Within at 0 K, r2SCAN, defect chalcopyrite mercury gallium sulfide is found to have a largest linear electro-optic coefficient at constant strain of 5.85 pm/V, a largest clamped electro-optic figure of merit n³r/ε with ε along the field of 7.78 pm/V and a clamped (n³r)_max of 87.2 pm/V.
Within AM05, ZnB₂GeO₆ [R-3] (remark: doubtful) is found to have a hole effective mass (harmonic mean over directions) of 1.974 mₑ.